Within HISS, VAu$_2$ intermetallic (I4/mmm, tetragonal) (remark: not the ground state) is found to have a net magnetic moment of 2.95 μB/formula unit.
Within r2SCAN+rVV10, NiS$_6$F$_2$ (C2/m, monoclinic) (remark: not the ground state) is found to have a net magnetic moment of 2.00 μB/formula unit.